Simulation summary

ScMo$_{5}$ [C2/m], at 3 GPa | r²SCAN | lowest zone-center optical phonon frequency (negative if imaginary): 148.0 cm⁻¹
NiAl (110)/monolayer HfSe$_{2}$ contact | r2SCAN+rVV10 | unrelaxed W$_{sep}$: 0.365 J/m^2 | vertical distance between the monolayer and the surface: 3.189 Å | contact work function: 4.888 eV | vacuum level with the sheet relative to that without it: 0.165 eV